Simulation summary

compound, symmetry, method, result
C2 S1 Sb1 V4, P-6m2, r2SCAN meta-GGA, hull distance 126 meV/atom; energy of cohesion 5.54 eV atom⁻¹; electronic DOS g(EF) 0.61 per eV per atom; bare Sommerfeld coefficient 11.44 mJ/(mol K²); density ρ 6.37 g cm⁻³; formation energy per atom including spin-orbit coupling -0.610 eV atom⁻¹
As3 P1 Sc4, Cmmm, r2SCAN meta-GGA, hull distance 4 meV/atom; energy of cohesion 5.13 eV atom⁻¹; electronic DOS g(EF) 0.11 per eV per atom; bare Sommerfeld coefficient 2.00 mJ/(mol K²); density ρ 4.50 g cm⁻³